DFT results

- tetragonal Co-Pt compound Co$_{4}$Pt (I4/m, #87): PET-OMat-S (machine-learned potential) conventional cell volume (10 atoms) 119.3 Å³
- tetragonal Ti-Rh compound Ti$_{2}$Rh (I4/mmm, #139): DFT-PBEsol unit-cell volume (Z = 2) 89.09 Å³, volume per atom 14.85 Å³
- triclinic TiMo$_{2}$W$_{3}$PtAl (P1, #1): MACE-MPA-0 (machine-learned potential) unit-cell volume (Z = 1) 125.4 Å³
- LuGa2AlO6 (Cm): PBEsol+D3(BJ) unit-cell volume 226.1 Å³, number of atoms in the cell 20, volume per atom 11.31 Å³
- Sn2OF5 (C2/m): SevenNet-l3i5 (machine-learned potential) cell volume 482.2 Å³, number of atoms in the cell 32
- trigonal In$_{4}$NAsBi$_{2}$ (P3m1, #156): PET-OMat-S (machine-learned potential) unit cell volume 245.6 Å³, number of atoms in the cell 8
- cubic ZrV$_{3}$C$_{4}$ (zirconium vanadium carbide) (Pm-3m, #221): HISS+SOC volume of the unit cell (8 atoms) 77.25 Å³
- trigonal HgGaTeCl (P3m1, #156): r2SCAN+rVV10 conventional cell volume (Z = 1) 127.8 Å³, volume per atom 31.94 Å³
- Li2Co(CO3)(SO4) (P21/m): r2SCAN+U cell volume V (24 atoms) 272.9 Å³, volume per atom 11.37 Å³
- monoclinic YInSc$_{8}$Ga$_{2}$N$_{12}$ (C2/m, #12): DFT-PBEsol unit cell volume 543.7 Å³, number of atoms in the cell 48
- Zn2Hg4Se5Te (P3m1): HISS unit cell volume 332.3 Å³, number of formula units Z 1
- tetragonal Pt-Ag compound Pt$_{5}$Ag (P4/mmm, #123): DFT-r2SCAN volume of the unit cell 93.47 Å³, number of formula units Z 1
- In4NP2As (P3m1): WC conventional cell volume 191.4 Å³, number of atoms in the cell 8
- rhombohedral SrPt(CN)$_{2}$ (R-3m, #166): DFT-r2SCAN conventional cell volume (hexagonal axes, 18 atoms) 375.7 Å³
- LiPdGa2 (Fm-3m): LAK cell volume (16 atoms) 239.5 Å³, volume per atom 14.97 Å³
- SrTeO4 (P2/c): DFT-r2SCAN unit-cell volume (Z = 2) 175.5 Å³
- monoclinic Ag$_{2}$ZnSiTe$_{2}$S$_{2}$ (C2, #5): DFT-HSE06 unit cell volume 403.0 Å³, number of formula units Z 2, volume per atom 25.19 Å³
- monoclinic Li$_{2}$HfBr$_{6}$ (lithium hafnium bromide) (C2/m, #12): r2SCAN+rVV10 cell volume 480.1 Å³, number of formula units Z 2
- tetragonal V$_{4}$ZnGe$_{3}$ (vanadium zinc germanide) (I4/mcm, #140): DFT-r2SCAN unit cell volume (32 atoms) 456.0 Å³
- monoclinic K$_{2}$Mn$_{5}$Cl$_{12}$ (potassium manganese chloride) (C2/m, #12): r2SCAN+U+rVV10 unit cell volume 1028 Å³, number of formula units Z 2
- TiNbN2 (P4/mmm): DFT-PBEsol volume of the unit cell (Z = 1) 39.78 Å³, volume per atom 9.946 Å³
- tetragonal ZrFeCoSi (zirconium iron cobalt silicide) (P4$_{2}$22, #93): DFT-PBEsol unit cell volume 205.3 Å³, number of atoms in the cell 16, volume per atom 12.83 Å³
- rhombohedral SnSi$_{9}$ (tin silicide) (R3m, #160): WC cell volume V (hexagonal axes) 647.0 Å³, number of formula units Z 3
- rhombohedral V$_{2}$O$_{3}$ (vanadium oxide) (R-3m, #166): DFT-PBE volume of the conventional unit cell (hexagonal axes, Z = 3) 277.0 Å³